Calculated properties

## CdTe (space group P4/nbm)
DFT-PBE results
unit-cell volume: 667.4 Å³
number of formula units Z: 8